According to r2SCAN, CuVMo3S8 [Pnma] has a unit cell volume (Z = 4) of 923.5 Å³ and a volume per atom of 17.76 Å³. According to r²SCAN+U, CsCuMnF6 [C2/c] has a unit cell volume of 561.6 Å³ and a number of atoms in the cell of 36. According to PBEsol, Ta2MoC3 [P-3m1] has a unit cell volume (Z = 1) of 64.15 Å³. At the r²SCAN+rVV10 level, tetragonal CsPb2Cl5 shows a unit cell volume of 947.2 Å³, a number of atoms in the cell of 32 and a volume per atom of 29.60 Å³. At the HSE06 level, AlTa2W8 [C2/m] shows a unit cell volume of 354.2 Å³, a number of atoms in the cell of 22 and a volume per atom of 16.10 Å³. According to HSE06, GaAl3P2Bi2 [R3m] has a unit cell volume (hexagonal axes, 24 atoms) of 619.4 Å³ and a volume per atom of 25.81 Å³. According to PBEsol, CdSiCS [P3m1] has a unit cell volume of 72.05 Å³ and a number of formula units Z of 1. According to PBEsol, Y4SeS2 [R-3m] has a unit cell volume (hexagonal axes) of 488.0 Å³ and a number of formula units Z of 3. According to PBE, GeSiO4 [C2221] has a unit cell volume (24 atoms) of 367.3 Å³ and a volume per atom of 15.30 Å³. According to MACE-MPA-0+D3(BJ) (machine-learned potential), C3H7NO2Te [P212121] (remark: doubtful: it relaxed to a cell whose proportions differ from the given one's by over 8%) has a unit cell volume of 597.3 Å³ and a number of formula units Z of 4. At the MACE-MPA-0 (machine-learned potential) level, MgHgZn2Te4 [P-4m2] shows a unit cell volume of 262.0 Å³, a number of atoms in the cell of 8 and a volume per atom of 32.75 Å³. According to r²SCAN+D3(BJ), beta-KrF2 has a unit cell volume of 118.8 Å³, a number of formula units Z of 2 and a volume per atom of 19.79 Å³. According to PET-OMat-S (machine-learned potential), Hf3NbN4 [C2/c] has a unit cell volume of 368.8 Å³ and a number of atoms in the cell of 32. At the PBEsol0 level, BaSr4N2O2 [C2/m] shows a unit cell volume (18 atoms) of 377.0 Å³ and a volume per atom of 20.95 Å³. According to r²SCAN+SOC, AuAg6In2 [C2/m] has a unit cell volume (18 atoms) of 327.9 Å³. According to HSE12s, Y2GaAl [P4/mmm] has a unit cell volume of 92.65 Å³ and a number of formula units Z of 1. At the MACE-MPA-0 (machine-learned potential) level, TaVC2 [P-6] shows a unit cell volume (12 atoms) of 129.3 Å³ and a volume per atom of 10.78 Å³. At the PET-OMat-S (machine-learned potential) level, ZrNbFeCo3 [R3m] shows a unit cell volume (hexagonal axes, 18 atoms) of 241.0 Å³ and a volume per atom of 13.39 Å³. At the r2SCAN level, NaIrGe3 [I4mm] shows a unit cell volume of 195.0 Å³ and a number of formula units Z of 2. According to PET-OMat-S (machine-learned potential), RhIrAl2 [P4/mmm] has a unit cell volume (Z = 1) of 54.43 Å³. According to r²SCAN+rVV10, YGeI [P-3m1] has a unit cell volume of 176.3 Å³, a number of atoms in the cell of 6 and a volume per atom of 29.38 Å³. At the MACE-MPA-0 (a learned potential that was trained on PBE), at its own relaxed structure and not DFT's level, C40 VSi2 [P6422] shows a unit cell volume (Z = 3) of 113.6 Å³ and a volume per atom of 12.62 Å³. According to HSE06+D3(BJ), Zr3S4Se2 [P3m1] has a unit cell volume of 199.4 Å³, a number of formula units Z of 1 and a volume per atom of 22.16 Å³. According to r2SCAN, rock-salt LuS has a unit cell volume (Z = 4) of 154.0 Å³. At the r²SCAN+U level, Np2O5 [P2/c] shows a unit cell volume (Z = 4) of 455.3 Å³. At the PBE level, ZrTaV2Co2 [Amm2] shows a unit cell volume of 347.3 Å³ and a number of atoms in the cell of 24. At the r2SCAN level, Ag2AlInO4 [P2/m] shows a unit cell volume of 102.5 Å³, a number of formula units Z of 1 and a volume per atom of 12.81 Å³. At the PET-OMat-S+D3(BJ) (machine-learned potential) level, In2Ga2S2TeSe [P31m] shows a unit cell volume of 641.9 Å³, a number of atoms in the cell of 24 and a volume per atom of 26.75 Å³. According to TM, BaAuO2 [C2/m] has a unit cell volume of 183.9 Å³ and a number of atoms in the cell of 8. At the r2SCAN level, Be2CdZnO4 [P3m1] shows a unit cell volume of 80.55 Å³ and a number of atoms in the cell of 8. According to rev-vdW-DF2, Hf4ZrTiS2Se10 [P1] has a unit cell volume of 430.3 Å³, a number of formula units Z of 1 and a volume per atom of 23.91 Å³. According to RPBE+D3, Ga4SbAs3 [P-43m] has a unit cell volume of 200.6 Å³, a number of formula units Z of 1 and a volume per atom of 25.08 Å³.